Simulation summary

Compound & Space group & Functional & Remark & Result \\
\hline
Sn$_{6}$GeO$_{8}$ & F$\bar{4}$3m, No. 216 & r²SCAN & - & unit cell volume (Z = 4) 1168 Å³ \\
CoAuIn$_{2}$Al$_{2}$ & R$\bar{3}$m, No. 166 & PBE & - & unit cell volume (hexagonal axes, Z = 3) 360.4 Å³ \\
silicon monoselenide & Cmcm, No. 63 & vdW-DF-cx & - & unit cell volume (Z = 4) 193.7 Å³ \\
Sc$_{7}$V & P$\bar{6}$m2, No. 187 & PBEsol & - & unit cell volume 177.8 Å³; number of atoms in the cell 8 \\
iron triiodide & R$\bar{3}$, No. 148 & rVV10 & doubtful & unit cell volume (hexagonal axes) 763.0 Å³; number of formula units Z 6 \\
Mn$_{3}$Ni$_{3}$GeP$_{2}$ & P$\bar{6}$, No. 174 & SevenNet-l3i5 (machine-learned potential) & - & unit cell volume 106.8 Å³; number of atoms in the cell 9 \\
Mg$_{3}$BeO$_{4}$ & Cm, No. 8 & HSE06 & - & unit cell volume 702.4 Å³; number of formula units Z 10 \\
Cs$_{2}$NiVF$_{6}$ & Fm$\bar{3}$m, No. 225 & r2SCAN+U & - & unit cell volume 606.4 Å³; number of atoms in the cell 40; volume per atom 15.16 Å³ \\